First-principles data

With r2SCAN, we obtain for LuZrCN (space group R3m, no. 160) a shear modulus of 155 GPa and a Young's modulus of 368 GPa.
With HSE06, we obtain for the point defect Mn_Ta in titanite-type CaAlTaO5 a transition level above valence band (0/-1) of 0.57 eV, a transition level below conduction band (0/-1) of 4.97 eV, a transition level above valence band (-1/-2) of 3.27 eV, a transition level below conduction band (-1/-2) of 2.27 eV and a transition level above valence band (-2/-3) of 4.33 eV.
Calculations on MoNi2Au (space group P4/mmm, no. 123) with r2SCAN yield an electrons per atom (filled shells, Mo 4d) of 5.3, a band centre from the Fermi level (filled shells, Mo 4d) of -2.95 eV, an electrons per atom (filled shells, Ni 3d) of 8.8, a band centre from the Fermi level (filled shells, Ni 3d) of -1.82 eV, an electrons per atom (filled shells, Au 5d) of 9.7 and a band centre from the Fermi level (filled shells, Au 5d) of -4.86 eV.
With HSE06, we obtain for Ba2CdTe2F2 (space group P-4m2, no. 115) a calculated least direct gap of 2.61 eV, a calculated band gap with spin-orbit coupling of 2.34 eV and a calculated least direct gap with spin-orbit coupling of 2.34 eV.